LaOBr on ZrSeS; r2SCAN+rVV10; areal binding energy: 11.3 meV/Å²; van der Waals gap: 3.43 Å; interface dipole Δ: -0.0796 eV